Simulation summary

| compound | space group | case | functional | cubic forces at classical thermal displacements percent of harmonic | four phonon percent of heat carrying phonons scattering | tunnelling percent of conductivity |
|---|---|---|---|---|---|---|
| Hf₃GeO₈ | P-43m | T/K = 300 | DFT (r2SCAN) | 11 | 5 | 6 |
| HfGa2-type Al₂Ti | - | T/K = 300 | DFT (r2SCAN) | 13 | 9 | 2 |